Computed values

Calculations on SnGe3Te4 [Pmmm] with DFT (PBEsol) yield a cell volume of 215.7 Å³ and a number of formula units Z of 1.
Calculations on TiTaNb2N4 [P4mm] with PET-OMat-S (machine-learned potential) yield a unit cell volume of 85.41 Å³ and a number of formula units Z of 1.
Calculations on Ga3As2Sb [I-4m2] with PET-OMat-S+D3(BJ) (machine-learned potential) yield a cell volume of 298.3 Å³ and a number of atoms in the cell of 12.
Calculations on GaSi5 [P-3m1] with PET-MAD-S 1.6 (machine-learned potential) (remark: doubtful: it relaxed to a cell whose proportions differ from the given one's by over 8%) yield a unit cell volume of 87.93 Å³ and a number of atoms in the cell of 6.
Calculations on Ag3Sc2InSe6 [C2/m] with r²SCAN+SOC yield a unit-cell volume (24 atoms) of 646.2 Å³ and a volume per atom of 26.93 Å³.
With SevenNet-l3i5 (machine-learned potential), we obtain for CsTbS2 [P63/mmc] a unit-cell volume of 237.8 Å³ and a number of formula units Z of 2.
With hybrid DFT (HSE06), we obtain for Ag2Au6BiSb [C2] a unit cell volume of 389.1 Å³ and a number of atoms in the cell of 20.
With DFT (r2SCAN), we obtain for MgHfPt2 [Fm-3m] a unit-cell volume (Z = 4) of 272.0 Å³ and a volume per atom of 17.00 Å³.
With hybrid DFT (HSE06), we obtain for VZn2Ga [P4/mmm] a unit cell volume (4 atoms) of 55.60 Å³ and a volume per atom of 13.90 Å³.
With HSE12, we obtain for WSi3O8 [Immm] a unit cell volume of 205.9 Å³ and a number of formula units Z of 2.
With SevenNet-0 (machine-learned potential), we obtain for Ag5Pd5Sn2 [Pmmm] a cell volume (12 atoms) of 211.6 Å³ and a volume per atom of 17.63 Å³.
Calculations on RbCdBiBr3Cl3 [P1] with SOGGA yield a volume of the conventional unit cell of 314.6 Å³ and a number of formula units Z of 1.
With SevenNet-0 (machine-learned potential), we obtain for AuNi3In [C2/m] a cell volume V of 284.4 Å³, a number of atoms in the cell of 20 and a volume per atom of 14.22 Å³.
Calculations on Ag4SeF2 [I4/mmm] with DFT (PBEsol) yield a unit cell volume (14 atoms) of 281.6 Å³.
Calculations on Zn4S3Se [Amm2] with DFT (r2SCAN) yield a unit cell volume of 325.3 Å³ and a number of atoms in the cell of 16.
With hybrid DFT (HSE06), we obtain for KBi(SO4)2 [R32] a cell volume V (hexagonal axes) of 561.6 Å³ and a number of formula units Z of 3.
With DFT (r2SCAN), we obtain for Pd7Se2 [P21/c] a conventional cell volume (Z = 2) of 284.6 Å³.
With DFT (r2SCAN), we obtain for UB12H12 [P31c] a volume of the unit cell (50 atoms) of 461.5 Å³.
Calculations on AuGaNCl [R3m] with DFT (r2SCAN) yield a volume of the unit cell (hexagonal axes, 12 atoms) of 185.4 Å³.
With LAK, we obtain for AuNbF6 [Fm-3m] a unit cell volume of 684.0 Å³ and a number of atoms in the cell of 32.
Calculations on LaPtGa3 [Fmm2] with DFT (r2SCAN) yield a cell volume V of 401.0 Å³, a number of formula units Z of 4 and a volume per atom of 20.05 Å³.
With DFT (r2SCAN), we obtain for Ta3W4 [I4/mmm] a volume of the unit cell of 233.2 Å³, a number of formula units Z of 2 and a volume per atom of 16.66 Å³.
Calculations on In2GaAlAs4 [P3m1] with DFT (PBEsol) yield a unit cell volume of 203.9 Å³ and a number of formula units Z of 1.
With DFT (r2SCAN), we obtain for BaMgGeSe4 [P4/nbm] a cell volume V (Z = 2) of 436.4 Å³.